With DFT (r2SCAN), we obtain for AlTi<sub>2</sub>N (P4/nmm) an energy released on reaction with solid magnesium of 0.00 eV per Mg atom and a first-step magnesium uptake by weight of starting material of 0.0 %.